DFT results

DFT (PBEsol) predicts that HgPdAs (I4/mmm) has a formation energy of -0.2 eV/atom.
rVV10 gives Mg2PbSiSb4 (I-4) (remark: doubtful: it includes the strain energy of another functional's geometry) a formation energy of 0.0 eV/atom.
DFT (r2SCAN) predicts that AlAu₄MgSc₂ (R3̄m) has a formation energy of -0.8 eV/atom.
r²SCAN+rVV10 gives VPt₂Se₃ (P2₁/m) a formation energy of -0.4 eV/atom.
MACE-MPA-0 (machine-learned potential) gives PtPdGeSi (Pmc2₁) a formation energy of -0.5 eV/atom.
DFT (r2SCAN) predicts that Ca2As3 (P2/c) has a formation energy of -1.0 eV/atom.
r²SCAN+rVV10 predicts that Ga₃Ba₁₂O₄ (Im3̄) has a formation energy of -1.3 eV/atom.
r²SCAN+rVV10 gives La2O2(O2) (Immm) a formation energy of -3.1 eV/atom.
DFT (r2SCAN) predicts that Pb2NiPaS5 (Cmc21) has a formation energy of -1.0 eV/atom.
DFT (r2SCAN) gives Sr₃P₁₄ (P2₁/c) a formation energy of -0.6 eV/atom.
LAK predicts that Au₂NiMg₃ (P4/mmm) (remark: doubtful: it includes the strain energy of another functional's geometry) has a formation energy of -0.4 eV/atom.
r²SCAN+rVV10 gives SmRb₅O₄ (Pmmn) a formation energy of -1.8 eV/atom.
hybrid DFT (HSE06) predicts that TaO₂ (tantalum dioxide) (P2₁/c) has a formation energy of -2.7 eV/atom.
DFT (r2SCAN) gives Al₄Ga₂Sb₃As₃ (P3m1) a formation energy of -0.4 eV/atom.
SG4 predicts that K2CuI (Cmcm) has a formation energy of -0.5 eV/atom.
DFT (r2SCAN) gives Ir₇Mg (Fm3̄m) a formation energy of -0.2 eV/atom.
DFT (PBE) predicts that rock-salt scandium mononitride (Fm3̄m) has a formation energy of -1.9 eV/atom. In experiments on ScN (Fm-3m), the formation enthalpy is -284.5 kJ/mol (single crystal, 298 K).
mBEEF predicts that AgPt₂Zr (P4/mmm) has a formation energy of -0.8 eV/atom.
rSCAN predicts that Mo₄HfTa (P3̄m1) (remark: doubtful: it includes the strain energy of another functional's geometry) has a formation energy of 0.0 eV/atom.
DFT (r2SCAN) gives ordered In₀.₅Ga₀.₅As₀.₅P₀.₅ (R3m) a formation energy of -0.2 eV/atom.
hybrid DFT (HSE06) predicts that InAl₃NP₂As (Pm) (remark: doubtful: it includes the strain energy of another functional's geometry) has a formation energy of -0.5 eV/atom.